C₁₈H₂₄N₆O₆S₂ [P1̄] by r²SCAN+rVV10 → G 3.9 GPa, elastic modulus (E) 10.8 GPa, Poisson coefficient 0.40, density 1.50 g/cc, modulus of hydrostatic compression 16.4 GPa, A^U 4.4